Simulation summary

According to r2SCAN+rVV10, BaYCuSe3 (Cmcm) has a principal EFG component V_zz at the Ba site of 1.65 ×10²¹ V/m², an EFG asymmetry parameter η at the Ba site of 0.35, a magnitude of the Ba quadrupole coupling constant of 9.44 MHz, a highest NQR transition frequency for Ba of 4.81 MHz, a principal EFG component V_zz at the Y site of 1.11 ×10²¹ V/m² and an EFG asymmetry parameter η at the Y site of 0.43. At the r2SCAN level, HfVFe (Imma) shows a principal EFG component V_zz at the Hf site of 5.95 ×10²¹ V/m², an EFG asymmetry parameter η at the Hf site of 0.05, a magnitude of the Hf quadrupole coupling constant of 485 MHz, a highest NQR transition frequency for Hf of 104 MHz, a principal EFG component V_zz at the V site of -1.15 ×10²¹ V/m² and an EFG asymmetry parameter η at the V site of 0.12. According to r2SCAN, SrBiTaO6 (P-31c) has a principal EFG component V_zz at the O site of 7.54 ×10²¹ V/m², an EFG asymmetry parameter η at the O site of 0.28, a magnitude of the O quadrupole coupling constant of 4.67 MHz and a highest NQR transition frequency for O of 1.38 MHz. At the r2SCAN level, TaNiAs2 (Pnma) shows a principal EFG component V_zz at the Ta site of -7.15 ×10²¹ V/m², an EFG asymmetry parameter η at the Ta site of 0.14, a magnitude of the Ta quadrupole coupling constant of 548 MHz, a highest NQR transition frequency for Ta of 117 MHz, a principal EFG component V_zz at the Ni site of -2.87 ×10²¹ V/m² and an EFG asymmetry parameter η at the Ni site of 0.31. According to r2SCAN+rVV10, CaLaO2I (P21/m) has a principal EFG component V_zz at the Ca site of 5.43 ×10²¹ V/m², an EFG asymmetry parameter η at the Ca site of 0.19, a magnitude of the Ca quadrupole coupling constant of 5.36 MHz, a highest NQR transition frequency for Ca of 1.14 MHz, a principal EFG component V_zz at the La site of 13.0 ×10²¹ V/m² and an EFG asymmetry parameter η at the La site of 0.02. At the r2SCAN+U level, MgTi3V5O16 (P1) shows a principal EFG component V_zz at the Mg site of 0.76 ×10²¹ V/m², an EFG asymmetry parameter η at the Mg site of 0.31, a magnitude of the Mg quadrupole coupling constant of 3.66 MHz and a highest NQR transition frequency for Mg of 1.08 MHz. According to r2SCAN, Sc3FeC3 (Cmcm) has a principal EFG component V_zz at the Fe site of -6.10 ×10²¹ V/m² and an EFG asymmetry parameter η at the Fe site of 0.41. At the r2SCAN level, Ba2Rh5Ga4 (Fmmm) shows a principal EFG component V_zz at the Ba site of 12.6 ×10²¹ V/m², an EFG asymmetry parameter η at the Ba site of 0.73, a magnitude of the Ba quadrupole coupling constant of 72.1 MHz, a highest NQR transition frequency for Ba of 39.1 MHz, a principal EFG component V_zz at the Ga site of -8.88 ×10²¹ V/m² and an EFG asymmetry parameter η at the Ga site of 0.71. At the r2SCAN+rVV10 level, C10H16N2S2 (C2/c) shows a principal EFG component V_zz at the N site of -6.12 ×10²¹ V/m², an EFG asymmetry parameter η at the N site of 0.03, a magnitude of the N quadrupole coupling constant of 3.03 MHz, a highest NQR transition frequency for N of 2.29 MHz, a principal EFG component V_zz at the S site of 18.5 ×10²¹ V/m² and an EFG asymmetry parameter η at the S site of 0.95. At the r2SCAN+rVV10 level, Cd3TeS2 (Fdd2) shows a principal EFG component V_zz at the Te site of -3.74 ×10²¹ V/m² and an EFG asymmetry parameter η at the Te site of 0.29. At the r2SCAN level, Zn2SnS4 (I-42m) shows a principal EFG component V_zz at the Zn site of 0.38 ×10²¹ V/m², an EFG asymmetry parameter η at the Zn site of 0.00, a magnitude of the Zn quadrupole coupling constant of 1.12 MHz, a highest NQR transition frequency for Zn of 0.337 MHz, a principal EFG component V_zz at the Sn site of -1.53 ×10²¹ V/m² and an EFG asymmetry parameter η at the Sn site of 0.00. According to r2SCAN+U, CaFeF4 (C2/c) has a principal EFG component V_zz at the Ca site of 0.98 ×10²¹ V/m², an EFG asymmetry parameter η at the Ca site of 0.90, a magnitude of the Ca quadrupole coupling constant of 0.969 MHz, a highest NQR transition frequency for Ca of 0.190 MHz, a principal EFG component V_zz at the Fe site of 18.9 ×10²¹ V/m² and an EFG asymmetry parameter η at the Fe site of 0.22. At the r2SCAN+rVV10 level, Cs2Ag2VTe4 (C222) shows a principal EFG component V_zz at the Cs site of -3.92 ×10²¹ V/m², an EFG asymmetry parameter η at the Cs site of 0.62, a magnitude of the Cs quadrupole coupling constant of 0.325 MHz, a highest NQR transition frequency for Cs of 0.067 MHz, a principal EFG component V_zz at the V site of 3.79 ×10²¹ V/m² and an EFG asymmetry parameter η at the V site of 0.07. According to r2SCAN, Y12Ni6Ag (Im-3) has a principal EFG component V_zz at the Y site of -3.60 ×10²¹ V/m², a principal EFG component V_zz at the Ni site of 5.91 ×10²¹ V/m², an EFG asymmetry parameter η at the Ni site of 0.92, a magnitude of the Ni quadrupole coupling constant of 23.2 MHz and a highest NQR transition frequency for Ni of 13.1 MHz. At the r2SCAN+rVV10 level, Rb2PbSnBr6 (P2_1/c) shows a principal EFG component V_zz at the Rb site of -1.41 ×10²¹ V/m², an EFG asymmetry parameter η at the Rb site of 0.07, a magnitude of the Rb quadrupole coupling constant of 4.55 MHz, a highest NQR transition frequency for Rb of 2.28 MHz, a principal EFG component V_zz at the Pb site of 2.77 ×10²¹ V/m² and an EFG asymmetry parameter η at the Pb site of 0.43. At the r2SCAN level, Y3MnGa3Ge2 (P-62m) shows a principal EFG component V_zz at the Y site of -3.27 ×10²¹ V/m², an EFG asymmetry parameter η at the Y site of 0.79, a principal EFG component V_zz at the Mn site of -1.63 ×10²¹ V/m², an EFG asymmetry parameter η at the Mn site of 0.00, a magnitude of the Mn quadrupole coupling constant of 13.0 MHz and a highest NQR transition frequency for Mn of 3.90 MHz. At the r2SCAN level, Y5ZnGa2 (I4/mcm) shows a principal EFG component V_zz at the Zn site of -0.23 ×10²¹ V/m², an EFG asymmetry parameter η at the Zn site of 0.00, a magnitude of the Zn quadrupole coupling constant of 0.676 MHz, a highest NQR transition frequency for Zn of 0.203 MHz, a principal EFG component V_zz at the Ga site of 3.30 ×10²¹ V/m² and an EFG asymmetry parameter η at the Ga site of 0.62. At the r2SCAN level, YTi2Zn9 (R-3m) shows a principal EFG component V_zz at the Y site of 0.50 ×10²¹ V/m², an EFG asymmetry parameter η at the Y site of 0.00, a principal EFG component V_zz at the Ti site of 0.26 ×10²¹ V/m², an EFG asymmetry parameter η at the Ti site of 0.00, a magnitude of the Ti quadrupole coupling constant of 1.53 MHz and a highest NQR transition frequency for Ti of 0.328 MHz. According to r2SCAN, Ca2Pd5Cu2Ag (P4/mbm) has a principal EFG component V_zz at the Ca site of -1.37 ×10²¹ V/m², an EFG asymmetry parameter η at the Ca site of 0.23, a magnitude of the Ca quadrupole coupling constant of 1.35 MHz, a highest NQR transition frequency for Ca of 0.287 MHz, a principal EFG component V_zz at the Cu site of -6.71 ×10²¹ V/m² and an EFG asymmetry parameter η at the Cu site of 0.31. At the r2SCAN+rVV10 level, Ba2Cd2O2SeS (P3m1) shows a principal EFG component V_zz at the Se site of -8.17 ×10²¹ V/m², an EFG asymmetry parameter η at the Se site of 0.00, a principal EFG component V_zz at the S site of -6.35 ×10²¹ V/m², an EFG asymmetry parameter η at the S site of 0.00, a magnitude of the S quadrupole coupling constant of 10.6 MHz and a highest NQR transition frequency for S of 5.32 MHz. According to r2SCAN, Mg2Pd3Zn6 (P-1) has a principal EFG component V_zz at the Mg site of -0.72 ×10²¹ V/m², an EFG asymmetry parameter η at the Mg site of 0.97, a magnitude of the Mg quadrupole coupling constant of 3.46 MHz and a highest NQR transition frequency for Mg of 0.920 MHz. According to r2SCAN, Ba6Pd2Zn (P-31m) has a principal EFG component V_zz at the Ba site of 6.19 ×10²¹ V/m², an EFG asymmetry parameter η at the Ba site of 0.92, a magnitude of the Ba quadrupole coupling constant of 35.3 MHz and a highest NQR transition frequency for Ba of 20.0 MHz. At the r2SCAN level, orthorhombic NbO(PO4) (Pnma) shows a principal EFG component V_zz at the Nb site of 3.00 ×10²¹ V/m², an EFG asymmetry parameter η at the Nb site of 0.26, a magnitude of the Nb quadrupole coupling constant of 23.2 MHz, a highest NQR transition frequency for Nb of 3.84 MHz, a principal EFG component V_zz at the P site of 0.76 ×10²¹ V/m² and an EFG asymmetry parameter η at the P site of 0.99. At the r2SCAN+rVV10 level, Li2Y2USe6 (C2/m) shows a principal EFG component V_zz at the Li site of 0.018 ×10²¹ V/m², an EFG asymmetry parameter η at the Li site of 0.53, a magnitude of the Li quadrupole coupling constant of 0.017 MHz, a highest NQR transition frequency for Li of 0.009 MHz, a principal EFG component V_zz at the Y site of 1.81 ×10²¹ V/m² and an EFG asymmetry parameter η at the Y site of 0.27.